{"compound": "molybdenum chromium manganese boride (Mo₂CrMn₅B₂)", "space_group": "P4/mbm", "method": "r²SCAN", "atomic volume [Å3/atom]": 11.4}
{"compound": "La2AgZn4Si3", "space_group": "P-4m2", "method": "r²SCAN", "EFG Vzz (La) [×10²¹ V/m²]": -6.09, "asymmetry parameter η of the La EFG tensor": 0.72, "magnitude of the La quadrupole coupling constant [MHz]": 30.3, "highest La NQR frequency [MHz]": 6.14, "EFG Vzz (Ag) [×10²¹ V/m²]": -7.88, "asymmetry parameter η of the Ag EFG tensor": 0.00}
{"compound": "calcium tantalum germanide (CaTaGe)", "space_group": "P4/nmm", "system": "Cᵢ⁰, 24-atom simulation cell", "method": "HSE06", "average DOS within approximately ±0.4 eV of the Fermi level [states/eV per atom]": 0.172}
{"compound": "C₂₄H₂₆Co", "space_group": "P-1", "method": "HSE06", "calculated minimum direct band gap [eV]": 2.66}